{"formula": "Pt3CaP2F2", "sg": "Pc, #7", "xc": "r2SCAN", "remark": "the magnetic order is undecided", "magnetic moment [μB/formula unit]": 0.09}
{"formula": "MgCu2SiTe3S", "sg": "Cm, #8", "xc": "r2SCAN", "total magnetic moment per formula unit [μB]": 0.00}
{"formula": "zircon-type ScVO4", "sg": "I41/amd", "xc": "r²SCAN+rVV10", "net moment [μB/formula unit]": 0.00}
{"formula": "Mo3LiAsS5", "sg": "Cm, #8", "xc": "r2SCAN", "magnetic moment [μB/formula unit]": 0.00}
{"formula": "NiTaTe5", "sg": "Cmcm, #63", "xc": "r²SCAN+rVV10", "net magnetic moment [μB per formula unit]": 0.00}
{"formula": "Ti4MnSr3O12", "sg": "P42/nmc, #137", "xc": "r²SCAN+U", "remark": "the magnetic order is undecided", "net magnetic moment [μB/formula unit]": 5.0}
{"formula": "Ir3Ge2", "sg": "Cmcm, #63", "xc": "r2SCAN", "magnetic moment [μB/formula unit]": 0.00}
{"formula": "Na3Co4Si4", "sg": "I-43m", "xc": "PBE", "net moment [μB per formula unit]": 0.00}